DFT results

| Formula | Space group | Method | Average discharge voltage to a 0.05 V cutoff vs. Li metal [V] | Li storage capacity down to 0.05 V [mAh/g] | ΔV/V (Li half-cell, discharged to 0.05 V) [%] |
|---|---|---|---|---|---|
| epsilon-TiO | - | r²SCAN | 0.30 | 560 | 64 |
| monoclinic Cu₄Ti₃O₈ | P2/c | r²SCAN | 0.97 | 816 | 60 |